formula & symmetry & functional & result \\
\hline
NbS$_4$Ta & P2/m & rVV10 & volume of the conventional unit cell 119.9 Å³; number of atoms in the cell 6 \\
GePtZr & Pnma & PBEsol & volume of the conventional unit cell (12 atoms) 201.5 Å³ \\
Ni$_5$Si$_3$ & Cmmm & PBEsol & volume of the conventional unit cell (16 atoms) 170.7 Å³ \\
Ba$_2$Ga$_2$O$_5$ & C2/m & SevenNet-l3i5 (machine-learned potential) & volume of the conventional unit cell (18 atoms) 281.6 Å³ \\
AsCs$_4$Na$_2$P & P$\bar{6}$m2 & PBEsol & volume of the conventional unit cell (8 atoms) 303.1 Å³ \\
GeNiO$_3$ & R$\bar{3}$ & r²SCAN+U & volume of the conventional unit cell (hexagonal axes, Z = 6) 288.9 Å³ \\
PtCu3 & Pmmm & r2SCAN & volume of the conventional unit cell 50.15 Å³; number of atoms in the cell 4 \\
MoN$_4$Na$_2$Si & I$\bar{4}$ & r²SCAN-L & volume of the conventional unit cell 214.2 Å³; number of formula units Z 2 \\